First-principles data

CuAgZnGeSe4 (C2)
functional: GGA-PBEsol
energy of mixing from Ag2ZnGeSe4 and Cu2ZnGeSe4 in the I-42m structure: 4.149 meV/atom